Calculated properties

Calculations on Pt2Sb (platinum antimonide) in Aea2 with r²SCAN yield a nearest-neighbour Pt–Sb distance of 2.59 Å.
With r²SCAN, we obtain for Ca2CuAu4Ge3 in P-4m2 a nearest-neighbour Au–Ge distance of 2.48 Å, a nearest-neighbour Cu–Au distance of 2.56 Å and a nearest-neighbour Ca–Ge distance of 3.32 Å.
Calculations on Hf3Co4As4 (hafnium cobalt arsenide) in Pm with r²SCAN yield a nearest-neighbour Co–As distance of 2.31 Å, a nearest-neighbour Hf–As distance of 2.63 Å and a nearest-neighbour Hf–Co distance of 2.73 Å.
With r2SCAN+U, we obtain for KCuNiF6 (potassium copper nickel fluoride) in Ima2 a nearest-neighbour Cu–F distance of 1.87 Å, a nearest-neighbour Ni–F distance of 1.96 Å and a nearest-neighbour K–F distance of 2.68 Å.
With r²SCAN, we obtain for LaRhCuGaSn in P4/nmm a nearest-neighbour Rh–Ga distance of 2.45 Å, a nearest-neighbour Rh–Sn distance of 2.62 Å, a nearest-neighbour Cu–Sn distance of 2.66 Å and a nearest-neighbour La–Cu distance of 3.28 Å.
Calculations on FeNi2Cu intermetallic in P4/mmm with r²SCAN yield a nearest-neighbour Fe–Ni distance of 2.48 Å and a nearest-neighbour Ni–Cu distance of 2.50 Å.
Calculations on CeB2C in R-3m with r²SCAN yield a nearest-neighbour B–C distance of 1.49 Å and a nearest-neighbour Ce–C distance of 2.52 Å.
With r²SCAN, we obtain for Y5As4Se in Immm a nearest-neighbour Y–As distance of 2.84 Å and a nearest-neighbour Y–Se distance of 2.90 Å.
With r²SCAN, we obtain for Rh4AuAl5 intermetallic in P4/mmm a nearest-neighbour Rh–Al distance of 2.57 Å and a nearest-neighbour Au–Al distance of 2.76 Å.
With r²SCAN, we obtain for CuScS2 (copper scandium sulfide) in R3m a nearest-neighbour Cu–S distance of 2.23 Å and a nearest-neighbour Sc–S distance of 2.52 Å.
Calculations on CaCoPoO5 in C2/c with r2SCAN+U yield a nearest-neighbour Co–O distance of 1.92 Å, a nearest-neighbour Po–O distance of 2.03 Å and a nearest-neighbour Ca–O distance of 2.36 Å.
Calculations on LiMnO4·3H2O in P6_3mc with r2SCAN+rVV10 yield a nearest-neighbour O–H distance of 0.97 Å, a nearest-neighbour Mn–O distance of 1.59 Å and a nearest-neighbour Li–O distance of 2.08 Å.
Calculations on La2Ag3Al in Fmmm with r²SCAN yield a nearest-neighbour Ag–Al distance of 2.67 Å and a nearest-neighbour La–Ag distance of 3.29 Å.
With r²SCAN, we obtain for Zr6InC (zirconium indium carbide) in R-3 a nearest-neighbour Zr–C distance of 2.27 Å and a nearest-neighbour Zr–In distance of 3.19 Å.
With r²SCAN, we obtain for HfCu2Zn4 intermetallic in I4/mmm a nearest-neighbour Cu–Cu distance of 2.43 Å, a nearest-neighbour Zn–Zn distance of 2.50 Å and a nearest-neighbour Hf–Zn distance of 2.74 Å.
With r2SCAN+rVV10, we obtain for Rb2NiCrSe4 (rubidium nickel chromium selenide) in Fddd a nearest-neighbour Cr–Se distance of 2.30 Å, a nearest-neighbour Ni–Se distance of 2.35 Å and a nearest-neighbour Rb–Se distance of 3.48 Å.